compound, case, functional, remark, formation energy [eV]
Mo₂NbSe₄Te₂, "neutral Mo vacancy (next to 6 Se) in a sheet, 27-atom supercell, referenced to the pure elements", hybrid DFT (HSE06), doubtful: it includes the strain energy of another functional's geometry, 5.23